First-principles data

Task: estimate the LAK result for scandium bismuth antimonide (Sc$_{2}$BiSb) [P4/mmm] (remark: doubtful: it includes the strain energy of another functional's geometry).
Answer: alloy formation enthalpy from the Fm$\bar{3}$m parent compounds ScSb and ScBi 5.194 meV per atom